Calculated properties

Within r²SCAN+rVV10 with HSE06 band edges, the AlN(10$\bar{1}$0)/Ag(111) interface is found to have an n-SBH of 3.15 eV.

Within DFT (r2SCAN), Ca$_{2}$La$_{3}$Ru in Immm is found to have a λ$_{dip}$ (reflectance) of 420 nm and a R$_{min}$ at the reflectivity dip of 44 %.

GeNi$_{2}$ in P$\bar{6}$2m was studied in DFT (r2SCAN), where its density of electronic states g(E) within roughly 0.4 eV on either side of the Fermi level equals 0.426 states/eV per atom.

GeLi$_{2}$MnO$_{4}$ in Pmn2$_{1}$ was studied in r²SCAN+U shifted to the HSE06 gap, where its real part of the refractive index for E ∥ a at 589 nm equals 1.77, its index of refraction along b at a wavelength of 589 nm equals 1.76 and its index of refraction for c-polarized light (589 nm) equals 1.77.